First-principles data

Within HSE06, SrGaUO5 (strontium gallium uranium oxide) in C2/c is found to have a calculated band gap of 3.9 eV.
CoNi3Si4 (cobalt nickel silicide) in Pmc2_1 (-1.5% biaxial strain in the (001) plane) was studied in PBEsol, where its calculated band gap equals 0.0 eV.